DFT results

We ran r2SCAN+rVV10 on a-Ta0.43Hf0.32Zr0.25Ox (remark: a learned potential made the glass) and found that its gravimetric density is 7.798 g/cc, its Young's modulus of elasticity is 121.041 GPa, its mean number of nearest neighbours around a cation is 6.217, its average nearest-neighbor bond length is 2.059 angstrom and its formation energy E_f is -3.383 eV per atom.
We ran DFT-r2SCAN on Zn2ZrO4 [Pnnm] and found that its volumetric mass density is 5.63 g/cc, its decomposition energy ΔE_d (compound minus competing phases) is 64 meV/atom and its cohesive energy is 5.33 eV per atom.
We ran DFT-r2SCAN on ScCr2Co [R-3m] (no spin) and found that its volumetric mass density is 6.36 g/cc, its cohesive energy is 3.64 eV per atom and its N(E_F) is 0.962 per eV per atom.
When monoclinic Sr3RhSn3 [C2/m, no. 12] is calculated with DFT-r2SCAN, the volumetric mass density is 5.64 g/cc, the decomposition energy ΔE_d (compound minus competing phases) is 29 meV/atom, the cohesive energy is 3.67 eV per atom and the N(E_F) is 0.52 per eV per atom.
We ran r2SCAN+D3 on tetragonal CaNd2Te8Se2 [P-4m2, no. 115] and found that its volumetric mass density is 6.32 g/cc, its decomposition energy ΔE_d (compound minus competing phases) is 69 meV/atom and its N(E_F) is 0.24 per eV per atom.
When hexagonal CaAg2Al3 [P6/mmm, no. 191] is calculated with DFT-r2SCAN, the volumetric mass density is 4.86 g/cc, the decomposition energy ΔE_d (compound minus competing phases) is -28 meV/atom, the cohesive energy is 3.40 eV per atom and the N(E_F) is 0.25 per eV per atom.
We ran DFT-r2SCAN on orthorhombic Zr2FeNi [Amm2, no. 38] and found that its volumetric mass density is 7.24 g/cc.
When a-Sr-Si-Al-O-N (cation ratio Sr:Si:Al = 60:35:5, N/(N+O) = 0.16) is calculated with a learned potential, the specific mass is 3.895 g/cc, the total atomic number density is 63.700 atoms/nm³ and the mean cation co-ordination number is 5.599.